Calculations on Sn3TeSe8 in R-3m, no. 166 with r2SCAN+rVV10 yield a wavelength at the reflectance minimum of 670 nm and a reflectance at the dip minimum of 34 %.

Calculations on Be3Ta in R-3m, no. 166 with r²SCAN yield a wavelength at the reflectance minimum of 430 nm and a reflectance at the dip minimum of 46 %.

With r²SCAN, we obtain for GaZnHf in P6_3/mmc, no. 194 a wavelength at the reflectance minimum of 430 nm and a reflectance at the dip minimum of 44 %.